trigonal BiTe₄I [P3m1], temperature: 600, bands: hse06, carriers: holes, doping: 19
functional: AMSET without the carriers' screening of phonons (r²SCAN's bands fitted to HSE06's, with spin-orbit coupling)
Seebeck coefficient with 10¹⁹ holes per cm³ at 600 K by AMSET: 285 μV/K
peak power factor with holes at 600 K by AMSET: 6.4 μW/(cm K²)
peak power factor with holes at 600 K by AMSET along the best axis: 9.4 μW/(cm K²)
ratio of the best axis's peak power factor with holes at 600 K by AMSET to the worst axis's at that doping: 14.3
peak figure of merit with holes at 600 K for an assumed lattice: 0.32